DFT results

| crystal | symmetry | theory | m*<sub>DOS</sub> (electrons) [mₑ] | effective conduction band density of states (300 K) [cm^-3] | spacing of the two lowest CBs [eV] | effective hole mass [mₑ] | effective hole mass for density of states calculations [mₑ] | 300 K effective density of valence-band states N<sub>V</sub> [cm^-3] |
|---|---|---|---|---|---|---|---|---|
| KTl<sub>3</sub>Zn<sub>2</sub>F<sub>8</sub> | P-3m1, No. 164 | r2SCAN | 1.4 | 4e+19 | 0.85 | 17 | 18 | 1.9e+21 |